{"compound": "scandium niobium boride (ScNbB₂)", "space_group": "Amm2", "method": "DFT (LDA)", "unit cell volume [Å³]": 94.12, "number of formula units Z": 2}
{"compound": "As₂O₇W", "space_group": "P2₁/c", "method": "DFT (r2SCAN)", "unit cell volume (Z = 4) [Å³]": 570.8}
{"compound": "strontium platinum oxide (SrPtO₃)", "space_group": "R-3", "method": "hybrid DFT (HSE06)", "unit cell volume (hexagonal axes) [Å³]": 417.8, "number of formula units Z": 6}
{"compound": "HfZrO4", "space_group": "I41/a", "method": "BLYP", "unit cell volume [Å³]": 283.8, "number of atoms in the cell": 24}
{"compound": "lanthanum gold telluride (LaAuTe)", "space_group": "P-62m", "method": "DFT-PBE", "cell volume (9 atoms) [Å³]": 263.3}
{"compound": "Ta2Nb2VN5", "space_group": "Imm2", "method": "PET-OMAD-S (machine-learned potential)", "unit cell volume (20 atoms) [Å³]": 203.1, "volume per atom [Å³]": 10.16}
{"compound": "barium manganese fluoride (BaMnF₄)", "space_group": "Cmc2₁", "method": "DFT (r2SCAN)", "volume of the unit cell [Å³]": 380.2, "number of atoms in the cell": 24, "volume per atom [Å³]": 15.84}
{"compound": "Fe(OH)2Cl", "space_group": "P-421m", "method": "DFT (r2SCAN)", "conventional cell volume [Å³]": 158.0, "number of formula units Z": 2}
{"compound": "intermetallic CaNi₄Sn₂", "space_group": "I4/mcm", "method": "DFT-PBEsol", "volume of the conventional unit cell [Å³]": 448.3, "number of formula units Z": 4}
{"compound": "lanthanum gallium selenide (La₅GaSe₄)", "space_group": "I4/m", "method": "DFT-PBEsol", "cell volume (20 atoms) [Å³]": 556.6}
{"compound": "distorted-rutile NbO₂", "space_group": "I4₁/a", "method": "revTPSS", "volume of the conventional unit cell (96 atoms) [Å³]": 1135, "volume per atom [Å³]": 11.82}
{"compound": "intermetallic RuRhAu₂", "space_group": "F222", "method": "OFR2", "cell volume V (Z = 4) [Å³]": 243.1}
{"compound": "intermetallic Ca₆Sc₄Mg₁₉", "space_group": "F-43m", "method": "DFT (r2SCAN)", "volume of the unit cell (Z = 4) [Å³]": 3184, "volume per atom [Å³]": 27.45}
{"compound": "cesium aluminum hydride (CsAlH₂)", "space_group": "Cmcm", "method": "DFT (r2SCAN)", "volume of the unit cell [Å³]": 382.1, "number of formula units Z": 4}
{"compound": "cesium indium iodide (CsInI₂)", "space_group": "C2/c", "method": "PET-OMat-S (machine-learned potential)", "conventional cell volume (Z = 4) [Å³]": 875.4, "volume per atom [Å³]": 54.71}
{"compound": "ScPdAu4", "space_group": "C2/m", "method": "DFT (r2SCAN)", "unit-cell volume (12 atoms) [Å³]": 206.9}
{"compound": "ordered AlSe₀.₂₅S₀.₇₅", "space_group": "Pm", "method": "DFT (r2SCAN)", "volume of the conventional unit cell [Å³]": 192.3, "number of atoms in the cell": 8}
{"compound": "cadmium zinc niobium sulfide (CdZnNb₂S₇)", "space_group": "C2", "method": "DFT-PBEsol", "volume of the unit cell [Å³]": 509.3, "number of formula units Z": 2}
{"compound": "lanthanum aluminum boride (La₂Al₂B₉)", "space_group": "I4/mmm", "method": "DFT-PBEsol", "cell volume V [Å³]": 624.5, "number of atoms in the cell": 52}
{"compound": "intermetallic HfMn₃Rh₄", "space_group": "P4/mmm", "method": "DFT (r2SCAN)", "cell volume (8 atoms) [Å³]": 118.5}
{"compound": "rubidium lutetium fluoride (RbLuF₄)", "space_group": "R-3m", "method": "PET-MAD-S 1.6 (machine-learned potential)", "unit cell volume (hexagonal axes) [Å³]": 293.7, "number of atoms in the cell": 18}
{"compound": "magnesium zinc oxide (Mg₅ZnO₆)", "space_group": "Cmmm", "method": "DFT (LDA)", "unit cell volume (Z = 2) [Å³]": 223.1}
{"compound": "lead bismuth niobium oxide (Pb₂BiNbO₆)", "space_group": "P4/mmm", "method": "BEEF-vdW", "volume of the unit cell [Å³]": 158.3, "number of atoms in the cell": 10, "volume per atom [Å³]": 15.83}
{"compound": "barium silver bromide (BaAg₂Br₈)", "space_group": "I422", "method": "SevenNet-l3i5 (machine-learned potential)", "unit cell volume (Z = 2) [Å³]": 786.8}